DFT results

Q: What does r2SCAN+rVV10 give for Cs8At3Cl4 in C2/m?
A: The cell volume (Z = 2) is 1628 Å³ and the volume per atom is 54.28 Å³.

Task: estimate the r2SCAN result for trigonal Al₂WV₃C₂ in P3m1, No. 156.
Answer: cell volume 97.44 Å³, number of formula units Z 1 and volume per atom 12.18 Å³

Task: estimate the PET-OMAD-S (machine-learned potential) result for ScGa4AlN6 in P3m1.
Answer: cell volume (12 atoms) 140.2 Å³

Task: estimate the optB88-vdW result for rhombohedral Zr₂B in R3m, No. 160.
Answer: cell volume (hexagonal axes) 304.2 Å³, number of atoms in the cell 18 and volume per atom 16.90 Å³

Task: estimate the r2SCAN result for Sc2Al4As5Se in C2.
Answer: cell volume (Z = 2) 464.3 Å³ and volume per atom 19.35 Å³

Q: What does LDA give for rhombohedral AlGa₄P₃Sb₂ in R3m, No. 160?
A: The cell volume (hexagonal axes) is 685.8 Å³, the number of formula units Z is 3 and the volume per atom is 22.86 Å³.

Q: What does PBEsol give for monoclinic Sn₂PbBeTe₄ in P2/m, No. 10?
A: The cell volume (8 atoms) is 228.7 Å³.

Task: estimate the r2SCAN+rVV10 result for cubic RuBa₂H₆ in Fm3̄m, No. 225.
Answer: cell volume 509.0 Å³ and number of atoms in the cell 36

Task: estimate the PBE+SOC result for monoclinic Zn₂CdMgTe₄ in Pm, No. 6.
Answer: cell volume 263.9 Å³ and number of formula units Z 1

Q: What does r2SCAN give for orthorhombic MoTi₃N₂ in Imm2, No. 44?
A: The cell volume (Z = 2) is 149.6 Å³.

Task: estimate the r2SCAN result for monoclinic RuCr₆ in P2₁/m, No. 11.
Answer: cell volume 925.4 Å³ and number of formula units Z 10

Q: What does SevenNet-l3i5 (machine-learned potential) give for c-indium oxide?
A: The cell volume is 1093 Å³ and the number of formula units Z is 16.